DFT results

Sc4PdPt2Au in R-3m | r2SCAN meta-GGA | absorption of a small sphere in water (400 to 700 nm) 31 μm²/μm³ | absorption of a small sphere in water (700 to 1350 nm) 6.3 μm²/μm³
N2NbV4 in C2/m | r2SCAN meta-GGA | absorption of a small sphere in water (400 to 700 nm) 11 μm²/μm³ | absorption of a small sphere in water (700 to 1350 nm) 4.1 μm²/μm³
HfInPt4Zn2 in P4/mmm | r2SCAN meta-GGA | absorption of a small sphere in water (400 to 700 nm) 15 μm²/μm³ | absorption of a small sphere in water (700 to 1350 nm) 6.5 μm²/μm³
Ba2Bi5Zn in I4mm | r²SCAN+rVV10 | absorption of a small sphere in water (400 to 700 nm) 22 μm²/μm³ | absorption of a small sphere in water (700 to 1350 nm) 4.5 μm²/μm³